Computed values

| Formula | Symmetry | Case | Functional | Calculated electronic band gap [eV] |
|---|---|---|---|---|
| Ba2SH2 | P-3m1 | at 3 GPa | MN15-L | 1.79 |